DFT results

Compound, Space group, Case, Theory, Seebeck coefficient at 600 K (doping 1e+18 per cm³) [μV/K], Seebeck coefficient at 600 K (doping 1e+19 per cm³) [μV/K], Seebeck coefficient at 600 K (doping 1e+20 per cm³) [μV/K], Seebeck coefficient at 600 K (doping 1e+21 per cm³) [μV/K]
double perovskite Sr2CdWO6, #14, electron transport, r²SCAN + spin-orbit coupling, -762, -564, -367, -179
PrCuPb, #194, electron transport, HSE, -12, -12, -13, -16